Calculated properties

| formula | space group | theory | result |
|---|---|---|---|
| Sn₂Hg₃Se₄Te | R3m | PET-OMAD-S (machine-learned potential) | energy of formation -0.25 eV per atom |
| Pt₂RuNi₈ | P-1 | DFT (r2SCAN) | net moment 0.79 μB per atom |
| Pt₂Ti₉C₈ | I4/mmm | DFT (r2SCAN) | bulk modulus 249 GPa |
| AcCoSeO6 | P312 | hybrid DFT (HSE06) | calculated least direct gap 4.31 eV; calculated band gap with spin-orbit coupling 4.15 eV |